Calculated properties

crystal & space group & functional & result \\
\hline
orthorhombic PdNiTi2Hf2 & Pmn21, no. 31 & DFT (PBEsol) & cell volume V 204.1 Å³; number of atoms in the cell 12; volume per atom 17.01 Å³ \\
tetragonal LiY3Mg2 & P4/mmm, no. 123 & r2SCAN meta-GGA & unit cell volume (6 atoms) 163.9 Å³ \\
triclinic Nb48Si15Sb & P1, no. 1 & r2SCAN meta-GGA & cell volume V 1099 Å³; number of formula units Z 1 \\
rhombohedral KAsF6 & R-3, no. 148 & DFT (PBE) & volume of the conventional unit cell (hexagonal axes) 370.0 Å³; number of formula units Z 3 \\